{"formula": "Hg6SSe2Te3", "sg": "Pmm2, no. 25", "xc": "r²SCAN", "volume of the unit cell (Z = 1) [Å³]": 382.2}
{"formula": "SrZnH4", "sg": "I41/a, no. 88", "xc": "r²SCAN", "conventional cell volume (Z = 4) [Å³]": 298.3}
{"formula": "C2H9N4Te4P", "sg": "Cc", "xc": "rVV10", "unit-cell volume [Å³]": 1329, "number of formula units Z": 4}
{"formula": "TiTa2NiAl8", "sg": "Pmm2, no. 25", "xc": "PET-OMat-S (machine-learned potential)", "volume of the conventional unit cell (Z = 1) [Å³]": 185.5}
{"formula": "RbKLiP", "sg": "P63mc, no. 186", "xc": "HISS", "remark": "doubtful: it relaxed to a cell whose proportions differ from the given one's by over 8%", "conventional cell volume [Å³]": 243.5, "number of formula units Z": 2}
{"formula": "CsCl-type CsI", "sg": "Pm-3m, no. 221", "xc": "r²SCAN", "volume of the conventional unit cell [Å³]": 98.13, "number of atoms in the cell": 2}
{"formula": "PtNi6", "sg": "R-3", "xc": "GGA-PBEsol", "unit cell volume (hexagonal axes, Z = 3) [Å³]": 233.9}
{"formula": "Ba2AgInO4", "sg": "P4/mmm, no. 123", "xc": "PW91", "cell volume [Å³]": 152.8, "number of atoms in the cell": 8}
{"formula": "Ti2P", "sg": "P-62m, no. 189", "xc": "PET-OMat-S (machine-learned potential)", "cell volume V (9 atoms) [Å³]": 132.9}
{"formula": "MgZrIrCo", "sg": "F-43m, no. 216", "xc": "LDA", "volume of the unit cell [Å³]": 238.3, "number of formula units Z": 4}
{"formula": "BaSrAl8", "sg": "C2/m", "xc": "MACE-MPA-0 (machine-learned potential)", "cell volume V [Å³]": 458.6, "number of atoms in the cell": 20, "volume per atom [Å³]": 22.93}
{"formula": "SrCaAg3", "sg": "Cmcm", "xc": "GGA-PBEsol", "volume of the unit cell [Å³]": 514.4, "number of formula units Z": 4}
{"formula": "Hf2ZrSnS8", "sg": "I-42m, no. 121", "xc": "MACE-MPA-0+D3(BJ) (machine-learned potential)", "cell volume [Å³]": 485.1, "number of formula units Z": 2, "volume per atom [Å³]": 20.21}
{"formula": "Tl2PdI2Cl4", "sg": "I4/mmm, no. 139", "xc": "r²SCAN+rVV10", "unit cell volume (Z = 2) [Å³]": 524.7, "volume per atom [Å³]": 29.15}
{"formula": "SrNbNO2", "sg": "I4cm", "xc": "r²SCAN", "unit cell volume [Å³]": 268.3, "number of formula units Z": 4}
{"formula": "CdBiS2Br", "sg": "C2/m, no. 12", "xc": "r²SCAN+D4", "conventional cell volume (Z = 4) [Å³]": 498.8}